LaYV2O8 (space group I-4m2); DFT-r2SCAN; m_h* (Fröhlich model): 2.8 mₑ; electron Fröhlich mass: 1.3 mₑ
Zn2SnSiAs4 (space group I-4); DFT-r2SCAN; m_h* (Fröhlich model): 0.34 mₑ; electron Fröhlich mass: 0.069 mₑ
RhAsS (space group Pca21); DFT-r2SCAN; m_h* (Fröhlich model): 0.52 mₑ; electron Fröhlich mass: 0.56 mₑ